Compound	Space group	Theory	Result
YbB2O4	Pbcn	r2SCAN	heat capacity at 50 K and constant volume 25.9 J/(mol K); heat capacity at 100 K and constant volume 52.5 J/(mol K); heat capacity at 200 K and constant volume 84.7 J/(mol K); heat capacity at 298 K and constant volume 106.4 J/(mol K); heat capacity at 600 K and constant volume 143.5 J/(mol K); heat capacity at 1000 K and constant volume 161.0 J/(mol K)
LaRh2In4	Pnma, orthorhombic	r2SCAN	energy above the hull (EAH) 43 meV per atom; energy of cohesion 4.08 eV atom⁻¹; density of states at the Fermi level 0.61 per eV per atom; unenhanced Sommerfeld coefficient γ 10.01 mJ/(mol K²); mass per unit volume 8.81 g cm⁻³